Simulation summary

Formula & Space group & System & Functional & Remark & Result \\
\hline
CsScS2 & P63/mmc & (11-20) surface, 5.7 Å film & r2SCAN meta-GGA & - & surface energy γ 0.5 J/m² \\
MgPb2SSe2 & Cmc21 & - & r2SCAN meta-GGA & - & electron band mass 0.20 m₀ \\
WLi4O5 & P-1, No. 2 & nitrogen-on-oxygen substitution, atomic position 2i: 0.17, 0.81, 0.57 & HSE06 hybrid DFT & - & transition level ε(+3/+2) measured from the VBM 1.07 eV; transition level ε(+3/+2) measured down from the CBM 3.99 eV \\
Al2Ga2Sb3P & Cmm2 & - & DFT (PBEsol) & - & longitudinal sound velocity v_l (polycrystalline) 4.715 km/s; S-wave velocity of the polycrystalline material 2.675 km/s; Debye temperature derived from elastic moduli 297.1 K \\
Ti3Zn2Ga & Cmmm & - & r2SCAN meta-GGA & - & minimum optical phonon frequency ω_min at the Γ point (imaginary modes negative) 125.9 1/cm \\
In2PbBaI6 & R3, No. 146 & - & r2SCAN+rVV10 & - & E_above_hull 91 meV/atom; cohesive energy E_c 2.90 eV per atom; density 4.69 g/cm3; spin-orbit-corrected formation energy per atom -0.927 eV per atom \\
InPdMgSb3 & P3m1, No. 156 & - & r2SCAN+rVV10 & - & density 6.32 g/cm3; formation energy ΔE_cp relative to the most competing phases 23 meV/atom; cohesive energy E_c 3.25 eV per atom; electronic DOS g(E_F) 0.26 per eV per atom \\
W2CuLi2O8 & P-1, No. 2 & - & HSE06 hybrid DFT & - & calculated E_g^dir 3.82 eV; calculated band gap including spin-orbit coupling 3.70 eV \\
otavite (CdCO3) & - & - & an optimally tuned hybrid (PBE-based) & - & tuned short-range exact-exchange mixing parameter 31.7 %; spread of the Wannier function used for tuning 2.31 Å² \\
a-AsSbSe (atomic ratio As:Sb:Se = 32:16:52) & - & - & HSE06 hybrid DFT & a learned potential made the glass & calculated electronic gap not counting tail states 1.964 eV \\
interface between Au(111) and tetragonal zirconia-structured HfO2(001) & - & - & r2SCAN+rVV10 & this method failed a lab check: a work of adhesion's change between two substrates & W_sep 0.56 J/m²; work of adhesion (capped at twice the metal surface energy) 0.56 J/m²; contact angle 123 degrees \\
Pca21 HfO2(110) on F-43m NbFeSb(110) & - & - & r2SCAN+rVV10 & - & W_sep 1.71 J/m²; smallest cross-interface atomic separation 1.96 angstrom; interface dipole -0.98 eV \\
SnTcF6 & R-3 & - & r2SCAN meta-GGA & - & principal component of the electric field gradient at the fluorine site 11.7 ×10²¹ V/m²; quadrupole asymmetry parameter for fluorine 0.19 \\
Zn3Au7 & C2/m, No. 12 & - & r2SCAN meta-GGA & - & per-atom electron population of the occupied Au(5d) states 9.8; normalized first moment of the occupied Au 5d projected density of states about E_F -4.79 eV; per-atom electron population of the occupied Zn(3d) states 10; normalized first moment of the occupied Zn 3d projected density of states about E_F -7.82 eV \\
Al2ZnMn & I4/mmm, No. 139 & - & r2SCAN meta-GGA & - & largest sphere-integrated spin magnetic moment 3.04 μB \\
NiMg7Si4O16 & P-1, No. 2 & - & r2SCAN+U & - & mean Mg on-site force constant 169 N/m; mean Ni on-site force constant 213 N/m; mean Si on-site force constant 752 N/m; mean O on-site force constant 298 N/m \\
SnGe3Te4 & R3m, No. 160 & negative charge carriers (e⁻) & r2SCAN + spin-orbit coupling & The undoped crystal's own electrons and holes change the coefficient by 10 μV/K or more up to 10¹⁸ per cm³ at 300 K, up to 10¹⁹ at 600 K and up to 10²⁰ at 900 K, and the second set's often at heavier doping and lower temperature too. Those values, of which some even have their sign reversed, hang on the gap, and on giving electrons and holes the same relaxation time. r2SCAN usually makes a gap too narrow. HSE06 gives these bands a gap of 0.17 eV & thermoelectric power at 900 K and a carrier density of 1e+18 cm⁻³ 29 uV/K; thermoelectric power at 900 K and a carrier density of 1e+19 cm⁻³ -66 uV/K; thermoelectric power at 900 K and a carrier density of 1e+20 cm⁻³ -245 uV/K; thermoelectric power at 900 K and a carrier density of 1e+21 cm⁻³ -156 uV/K \\
Pt2Ni9Sb & P-3m1, No. 164 & neutral platinum-site vacancy, μ_Pt at the Pt-rich limit & r2SCAN meta-GGA & - & formation energy 2.4 eV \\
SnMg4Ge & R-3m, No. 166 & - & HSE06 + spin-orbit coupling & - & thermopower S (undoped, a direction, 300 K) -19 uV/K; thermopower S (undoped, a direction, 600 K) -50 uV/K; thermopower S (undoped, a direction, 900 K) -64 uV/K; intrinsic c-axis thermopower at 300 K -216 uV/K; intrinsic c-axis thermopower at 600 K -163 uV/K; intrinsic c-axis thermopower at 900 K -152 uV/K \\
W6Fe7 & R-3m & (10-11) surface, ending in W over Fe & r2SCAN meta-GGA & - & WF 4.8 eV \\
CuGdO3 & Pnma, No. 62 & temp. 600 K & r2SCAN meta-GGA & - & lattice thermal conductivity κ_L 4.5 W/(m·K); phonon thermal conductivity of the isotopically pure crystal 4.5 W/(m·K); lattice thermal conductivity at a crystallite size of 100 nm 3.4 W/(m·K); phononic thermal diffusivity 1.3 mm²/s; constant-volume volumetric heat capacity ρc_v 3.34 MJ/(m³ K); C_v-weighted anharmonic phonon linewidth as % of frequency 3.0 \\
pyrochlore Sn2Lu2O7 & - & negative charge carriers (e⁻) & HSE06 + spin-orbit coupling & - & thermoelectric power at 600 K and a carrier density of 1e+18 cm⁻³ -443 uV/K; thermoelectric power at 600 K and a carrier density of 1e+19 cm⁻³ -249 uV/K; thermoelectric power at 600 K and a carrier density of 1e+20 cm⁻³ -91 uV/K \\
Ce3S4 & I-43d, No. 220 & - & r2SCAN meta-GGA & - & total magnetic moment per atom 0.6 μB per atom \\
TaFeBa4O8 & Cmmm, No. 65 & - & r2SCAN+U & - & F_vib including zero-point energy at 50 K 49 meV/atom; F_vib including zero-point energy at 100 K 47 meV/atom; F_vib including zero-point energy at 200 K 33 meV/atom; F_vib including zero-point energy at 298 K 10 meV/atom; F_vib including zero-point energy at 600 K -99 meV/atom; F_vib including zero-point energy at 1000 K -301 meV/atom \\